Calculated properties

BiIn2CrS6 (space group P21/m) was studied in r²SCAN+rVV10, where its C11 equals 58.4 GPa, its C12 equals 15.6 GPa, its C13 equals 9.5 GPa, its C22 equals 86.2 GPa, its C23 equals 20.0 GPa and its C33 equals 52.3 GPa.
La8PdAl2 (space group C2/m) was studied in r²SCAN, where its C46 equals 2.9 GPa.
Within r²SCAN, Sc2Rh5GeB2 (space group P4/mbm, tetragonal) is found to have a C11 of 357 GPa, a C12 of 144 GPa, a C13 of 149 GPa, a C33 of 349 GPa, a C44 of 95.9 GPa and a C66 of 129 GPa.
Within r²SCAN+rVV10, MnTe2S6 (space group C2/m, monoclinic) is found to have a C11 of 29.1 GPa, a C12 of 10.8 GPa, a C13 of 14.6 GPa, a C22 of 107 GPa, a C23 of 25.0 GPa and a C33 of 63.6 GPa.
HgIn4Se3 (space group Pmn21, orthorhombic) was studied in r²SCAN+rVV10 (remark: elastically unstable), where its C11 equals 49.9 GPa, its C12 equals 31.4 GPa, its C13 equals 25.2 GPa, its C22 equals 46.4 GPa, its C23 equals 32.8 GPa and its C33 equals 34.9 GPa.
Within r²SCAN, Pd6In5Ga (space group Cmmm, orthorhombic) is found to have a C11 of 189 GPa, a C12 of 92.3 GPa, a C13 of 124 GPa, a C22 of 176 GPa, a C23 of 115 GPa and a C33 of 148 GPa.
SrMg2F6 (space group P-31m, trigonal) was studied in r²SCAN, where its C11 equals 127 GPa, its C12 equals 56.4 GPa, its C13 equals 53.8 GPa, its C33 equals 91.8 GPa, its C44 equals 43.5 GPa and its C15 equals 15.8 GPa.
RhSi3P3 (space group P21, monoclinic) was studied in r²SCAN, where its C44 equals 78.3 GPa, its C55 equals 97.3 GPa, its C66 equals 63.7 GPa, its C15 equals -2.3 GPa, its C25 equals -2.6 GPa and its C35 equals -1.0 GPa.
Sr2Ir2In3Sn (space group Cm, monoclinic) was studied in r²SCAN, where its C44 equals 60.5 GPa, its C55 equals 32.3 GPa, its C66 equals 29.6 GPa, its C15 equals 0.2 GPa, its C25 equals 1.7 GPa and its C35 equals -0.2 GPa.
Within r²SCAN+rVV10, Y2S3 (space group Ia-3, cubic) is found to have a C11 of 103 GPa, a C12 of 53.2 GPa and a C44 of 29.6 GPa.
Ba4FeRuO8 (space group Cmmm) was studied in r²SCAN+U, where its C44 equals 41.5 GPa, its C55 equals 53.4 GPa and its C66 equals 42.1 GPa.
Within r²SCAN, Li2SO4·H2O (space group P21, monoclinic) is found to have a C46 of -0.8 GPa.
Ba2MgAu3Zn4 (space group P-4m2, tetragonal) was studied in r²SCAN, where its C11 equals 73.2 GPa, its C12 equals 42.0 GPa, its C13 equals 49.6 GPa, its C33 equals 74.6 GPa, its C44 equals 23.4 GPa and its C66 equals 11.5 GPa.
Zr4CoCuAs2 (space group Pm, monoclinic) was studied in r²SCAN, where its C44 equals 111 GPa, its C55 equals 75.5 GPa, its C66 equals 87.8 GPa, its C15 equals -12.3 GPa, its C25 equals 6.3 GPa and its C35 equals -9.6 GPa.
Na5LaMo4O16 (space group I41/a, tetragonal) was studied in r²SCAN, where its C16 equals -4.6 GPa.
AlSiS (space group R-3m, rhombohedral) was studied in r²SCAN+rVV10, where its C11 equals 134 GPa, its C12 equals 37.9 GPa, its C13 equals 15.7 GPa, its C33 equals 45.2 GPa, its C44 equals 13.8 GPa and its C14 equals -1.7 GPa.
Within r²SCAN, La2RuSn4 (space group Amm2, orthorhombic) is found to have a C44 of 26.0 GPa, a C55 of 25.5 GPa and a C66 of 39.2 GPa.
Within r²SCAN+rVV10, C24H32FeN8O4 (space group P-1, triclinic) is found to have a C45 of 0.2 GPa, a C46 of 0.2 GPa and a C56 of 0.0 GPa.
Within r²SCAN, Zr2TiPt (space group P4/mmm, tetragonal) is found to have a C11 of 170 GPa, a C12 of 119 GPa, a C13 of 102 GPa, a C33 of 185 GPa, a C44 of 45.3 GPa and a C66 of 50.2 GPa.
Within r²SCAN, Ca2MgPt2 (space group Immm, orthorhombic) is found to have a C11 of 127 GPa, a C12 of 65.7 GPa, a C13 of 51.0 GPa, a C22 of 147 GPa, a C23 of 38.5 GPa and a C33 of 105 GPa.
Pt2ZnAl (space group P4/mmm, tetragonal) was studied in r²SCAN, where its C11 equals 356 GPa, its C12 equals 94.7 GPa, its C13 equals 155 GPa, its C33 equals 261 GPa, its C44 equals 74.0 GPa and its C66 equals 62.1 GPa.
YNi2Al5 (space group Immm) was studied in r²SCAN, where its C44 equals 58.0 GPa, its C55 equals 75.8 GPa and its C66 equals 86.3 GPa.
Within r²SCAN+rVV10, Ba3Pt2Bi4 (space group C2/m, monoclinic) is found to have a C44 of 8.6 GPa, a C55 of 24.2 GPa, a C66 of 22.6 GPa, a C15 of -4.0 GPa, a C25 of -18.1 GPa and a C35 of -16.1 GPa.
Within r²SCAN+rVV10, CsUZrTe5 (space group Pmma) is found to have a C11 of 70.9 GPa, a C12 of 11.7 GPa, a C13 of 15.3 GPa, a C22 of 34.5 GPa, a C23 of 11.9 GPa and a C33 of 48.9 GPa.